According to HSE06+D3, In6TeSe2S3 [P3m1] has a calculated band gap Eg of 0.80 eV.
According to DFT-HSE06, ZrNbMnFe [F-43m] has a calculated band gap Eg of 0.00 eV.